First-principles data

| crystal | space group | functional | remark | result |
|---|---|---|---|---|
| tetragonal germanium(IV) sulfide | I-42d | WC | - | cell volume V (12 atoms) 278.0 Å³ |
| Re3Nb | P42/mmc | r²SCAN | - | unit cell volume (Z = 2) 124.2 Å³ |
| Ge8SiC7 | P3m1 | GFN1-xTB (tight binding) | doubtful: it relaxed to a cell whose proportions differ from the given one's by over 8% | unit cell volume 228.1 Å³; number of atoms in the cell 16 |
| Cr2ReO6 | P42/mnm | PBE+U | - | cell volume (18 atoms) 194.4 Å³ |